DFT results

With r²SCAN+rVV10, we obtain for C8H4CaO4 [#14] an exfoliation energy of 9.4 meV/Å², an exfoliation energy of 9 meV/atom, a layer ionisation energy of 5.73 eV and a layer electron affinity of 1.44 eV.
Calculations on Mn1 Mo1 O6 Te1 [#18] with r²SCAN+U+rVV10 yield an exfoliation energy of 33.7 meV/Å², an exfoliation energy of 51 meV/atom and a layer ionisation energy of 7.25 eV.
With r²SCAN+rVV10, we obtain for Au1 I3 La4 O4 [#38] an exfoliation energy of 21.3 meV/Å², an exfoliation energy of 61 meV/atom and a layer step in vacuum level of 0.29 eV.
With r²SCAN+rVV10, we obtain for Cr1 S1 Te1 [#156] an exfoliation energy of 23.6 meV/Å², an exfoliation energy of 82 meV/atom, a layer states at Fermi level of 0.33 per eV per atom, a layer step in vacuum level of 1.07 eV and a layer net moment of 2.62 μB per formula unit.
With r²SCAN+rVV10, we obtain for As1 Ge2 S2 [#12] an exfoliation energy of 16.4 meV/Å², an exfoliation energy of 41 meV/atom, an exfoliation energy from a better stacking of 19.9 meV/Å², a layer states at Fermi level of 0.18 per eV per atom and a layer work function of 5.13 eV.
With r²SCAN+rVV10, we obtain for CaThBr6 [Pmma] an exfoliation energy of 14.7 meV/Å², an exfoliation energy of 35 meV/atom, a layer ionisation energy of 6.77 eV and a layer electron affinity of 4.14 eV.